Computed values

According to LDA, VIrRhCo in Pmmm (pressure: 2 GPa) has an average DOS within approximately ±0.2 eV of the Fermi level of 0.605 states/eV per atom and an average Fermi velocity of 4.245 10⁵ m/s.

According to r2SCAN+rVV10, C6H7NO3S in P21/c has a minimum H–N interatomic distance of 1.03 angstrom, a minimum C–H interatomic distance of 1.08 angstrom, a distance between nearest carbon atoms of 1.38 angstrom and a minimum O–S interatomic distance of 1.46 angstrom.

According to HSE06 + SOC, mobile holes (h⁺) in AgRhS2 in R-3m has a peak thermoelectric power factor per relaxation time at 300 K of 20 ×10¹⁰ W/(m K² s), a peak thermoelectric power factor per relaxation time at 600 K of 46 ×10¹⁰ W/(m K² s) and a peak thermoelectric power factor per relaxation time at 900 K of 69 ×10¹⁰ W/(m K² s).

At the r2SCAN level, a film of Ti5Si3 on Ge(110) shows an interface energy of 1.14 J/m2.